First-principles data

ordered Mg₀.₅Cd₀.₅Pd (space group Fm3̄m)
functional: optB88-vdW
density of electronic states g(E) within roughly 0.2 eV on either side of the Fermi level: 0.410 states/eV per atom
average vF: 8.151 10⁵ m/s

Ir₂NbHf (space group P4/mmm)
functional: DFT-r2SCAN
formation energy from the elements: -0.73 eV per atom

SnSrOTe (space group Pnma), conduction-band electrons
functional: HSE06 with spin–orbit coupling
Seebeck coefficient α for a doping density of 1e+18/cm³ at 600 K: -673 uV/K
Seebeck coefficient α for a doping density of 1e+19/cm³ at 600 K: -475 uV/K
Seebeck coefficient α for a doping density of 1e+20/cm³ at 600 K: -280 uV/K
Seebeck coefficient α for a doping density of 1e+21/cm³ at 600 K: -111 uV/K

AgSnSb (space group F-43m), +2.25% uniaxial strain along [001]
functional: DFT-r2SCAN
mass density: 7.282 g cm⁻³
avg. NN distance rNN: 2.955 Å
minimum first-shell coordination distance d_min of Sb: 2.955 Å
maximum first-shell Sb–neighbour separation r_max: 2.955 Å
mean lateral strain ε_lat: -0.782 %

Mn₁₂Gd (space group Imm2)
functional: DFT-r2SCAN
elastic tensor component C11: 173 GPa
elastic tensor component C12: -2.5 GPa
elastic tensor component C13: 31.8 GPa
elastic tensor component C22: 172 GPa
elastic tensor component C23: 29.8 GPa
elastic tensor component C33: 129 GPa

MnTiB₄ (space group P6/mmm)
functional: DFT-r2SCAN
net magnetic moment μ: 0.00 μ_B/atom

MgPTe₃ (space group R3̄)
functional: DFT-HSE06
calculated Eg (direct): 1.79 eV
bandgap calculated with spin–orbit coupling (SOC): 1.69 eV
calculated smallest direct gap including spin–orbit coupling (SOC): 1.75 eV

Co₂Na₃SbO₆ (space group C2/m)
functional: r2SCAN+U
elastic tensor component C44: 55.3 GPa
elastic tensor component C55: 57.1 GPa
elastic tensor component C66: 69.9 GPa
elastic tensor component C15: 1.9 GPa
elastic tensor component C25: 1.4 GPa
elastic tensor component C35: 2.2 GPa

ZnGaAlTe4 (space group I-4)
functional: r2SCAN+rVV10
n-type DOS effective mass: 0.39 mₑ
effective DOS Nc (T = 300 K): 6.2e+18 per cm³
energy offset of the second conduction band from the first: 0.56 eV
hole mass: 0.60 mₑ
density of states effective mass of holes: 2.0 mₑ
NV (300 K): 7.1e+19 per cm³

BaSn2O3 (space group C2/c), interstitial H, in the growth that favours it most
functional: r2SCAN with HSE06 band edges
formation energy at the VBM for charge state 0: 1.78 eV
formation energy at the VBM for charge state -1: 2.62 eV

NiAg₃Sb₃S₈ (space group R3̄m)
functional: DFT-r2SCAN
Vzz at the Sb nucleus: 5.35 ×10²¹ V/m²
EFG asymmetry parameter η at the Sb site: 0.51
magnitude of e²qQ/h at the Sb site: 70.2 MHz
highest NQR transition frequency for Sb: 20.1 MHz

MgBaH₄ (space group Cmcm), free holes
functional: HSE06 with spin–orbit coupling
Seebeck coefficient α for a doping density of 1e+18/cm³ at 600 K: 510 uV/K
Seebeck coefficient α for a doping density of 1e+19/cm³ at 600 K: 314 uV/K
Seebeck coefficient α for a doping density of 1e+20/cm³ at 600 K: 138 uV/K
Seebeck coefficient α for a doping density of 1e+21/cm³ at 600 K: 42 uV/K

Rb2Na(CO3)2 (space group R-3m)
functional: DFT-r2SCAN
volume-normalised absorption cross-section of a small spherical particle in water over 400–700 nm: 3.5 μm²/μm³
volume-normalised absorption cross-section of a small spherical particle in water over 700–1350 nm: 3.8 μm²/μm³

Rb₂PtF₆ (rubidium hexafluoroplatinate(IV)) (space group P3̄m1)
functional: r2SCAN0
calculated Eg (direct): 6.29 eV
mass density: 5.51 g cm⁻³
energy above the convex hull of competing phases: -76 meV atom⁻¹

Ni₄Ta₄B₃ (space group P6̄m2)
functional: DFT-r2SCAN
formation energy from the elements: -0.29 eV per atom

Cu₄La₂CaSi₄ (space group Immm)
functional: DFT-r2SCAN
interband imaginary permittivity ε″ at 0.5 eV: 41
interband imaginary permittivity ε″ at 0.75 eV: 41
interband imaginary permittivity ε″ at 1 eV: 28
interband imaginary permittivity ε″ at 1.25 eV: 21
interband imaginary permittivity ε″ at 1.5 eV: 20
interband imaginary permittivity ε″ at 2 eV: 12

Mn₂ErBaO₅ (space group P4/nmm)
functional: DFT-HSE06
remark: 4f levels left out
calculated Eg (direct): 1.95 eV

B₂₃C₁₈N₂₃ (space group Cm)
functional: DFT-r2SCAN
volume per atom: 9.3 A^3/atom

SrGeSeO₆ (space group P3̄1c)
functional: DFT-r2SCAN
mean atoms-in-molecules (AIM) charge on Sr: 1.72 e
mean atoms-in-molecules (AIM) charge on Ge: 2.54 e
mean atoms-in-molecules (AIM) charge on Se: 2.91 e
mean atoms-in-molecules (AIM) charge on O: -1.19 e

HfFeTl₂O₆ (space group R3)
functional: r2SCAN+U
Fe-projected spin moment magnitude from a calculation with spin-orbit coupling: 3.96 Bohr magnetons

CrCaF₆ (space group Fm3̄m)
functional: r2SCAN+U
NV (300 K): 8.7e+20 per cm³
splitting between the top valence band and the next same-spin band: 0.01 eV
depth of the opposite-spin valence-band top below the VBM: 1.46 eV

Li3UO4 (space group I4/mmm)
functional: TASK
maximum site-projected spin moment: 1.156 Bohr magnetons

UGa₂InCl₈ (space group P2/m)
functional: r2SCAN+rVV10
hole effective mass at 4° from the a axis: 3.0 mₑ
m*h,b: 4.3 mₑ
effective mass of holes at 4° to the ab-plane normal: 16 mₑ

Cs2KAs (space group P63/mmc)
functional: r2SCAN+rVV10
net magnetic moment μ: 0.00 μ_B/atom